Computed values

[r2SCAN with spin–orbit coupling] Li2Ti2CoIrGe2 (space group #115): r2SCAN gap with the coupling = 1.19 eV
[r2SCAN with spin–orbit coupling] C10H18O4 (space group #14): r2SCAN gap with the coupling = 5.69 eV
[r2SCAN with spin–orbit coupling] AgCuAl2Te4 (space group I-42m): r2SCAN gap with the coupling = 0.89 eV
[r2SCAN with spin–orbit coupling] LiSrScBr6 (space group #163): r2SCAN gap with the coupling = 3.48 eV